With DFT (r2SCAN), we obtain for TbNiGe2 [Cmcm] a volume of the unit cell (Z = 4) of 281.4 Å³ and a volume per atom of 17.59 Å³.
With PET-MAD-S 1.6 (machine-learned potential), we obtain for ordered Ge0.5SiSn0.5C [P3m1] a volume of the unit cell of 92.56 Å³ and a number of atoms in the cell of 6.
With hybrid DFT (HSE06), we obtain for W2RuNi [P4/mmm] a volume of the unit cell (Z = 1) of 54.99 Å³ and a volume per atom of 13.75 Å³.
Calculations on Po2Bi2S [R-3m] with PET-MAD-S 1.6+D3(BJ) (machine-learned potential) yield a volume of the unit cell (hexagonal axes, 15 atoms) of 482.6 Å³.